With HSE06, we obtain for Tb at the Mg position in orthorhombic MgGeN$_2$ (space group Pna2$_1$) (remark: 4f levels left out) a transition level above valence band (+1/0) of 4.09 eV and a transition level below conduction band (+1/0) of 0.05 eV. Calculations on N at the S position in AgZn$_2$InS$_4$ (space group I-42m) with HSE06 yield a transition level above valence band (0/-1) of 0.56 eV and a transition level below conduction band (0/-1) of 1.62 eV. Calculations on interstitial Au in HfO$_2$ glass (mean across sites) with r2SCAN (remark: the same calculation in HSE06 failed its lab check; a learned potential made the glass) yield a transition level above valence band (+3/+2) of 0.96 eV, a transition level above valence band (+2/+1) of 0.51 eV, a transition level above valence band (+1/0) of 2.91 eV, a transition level above valence band (0/-1) of 2.14 eV, a transition level above valence band (+3/+1) of 0.74 eV and a transition level above valence band (+1/-1) of 2.53 eV. Calculations on F on O's site in MgGa4O7 (space group C2/c) (site 8f at 0.1 0.24 0.61) with r2SCAN with HSE06 band edges yield a transition level above valence band (+1/-1) of 4.08 eV and a transition level below conduction band (+1/-1) of 0.42 eV. Calculations on N at the O position in LuNbO$_4$ (space group P2/c) (on the 4g position, fractional coordinates 0.26, 0.44, 0.98) with HSE06 (remark: further charges may be stable) yield a transition level above valence band (+3/+2) of 1.75 eV, a transition level below conduction band (+3/+2) of 3.22 eV, a transition level above valence band (+2/-1) of 1.95 eV and a transition level below conduction band (+2/-1) of 3.02 eV. With HSE06, we obtain for a defect pair of a F interstitial and a Ca vacancy in fluorite CaF$_2$ (remark: v_Ca–F_i(-3) may not be converged) a transition level above valence band (-2/-3) of 3.16 eV and a transition level below conduction band (-2/-3) of 6.29 eV.